Calculated properties

BiSbSeTe$_2$ (P2/m) by PET-OMAD-S+D3(BJ) (machine-learned potential) → volume of the unit cell (Z = 2) 289.1 Å³
GeSi3C (Cm) by PET-OMat-S (machine-learned potential) → volume of the unit cell (20 atoms) 330.1 Å³
HfO$_5$C$_2$ (C2/c) by r²SCAN+rVV10 → volume of the unit cell 547.8 Å³, number of formula units Z 4
Ba$_2$BiTe (barium bismuth telluride) (I4$_1$/amd) by r²SCAN+rVV10 → volume of the unit cell 1514 Å³, number of formula units Z 8, volume per atom 47.30 Å³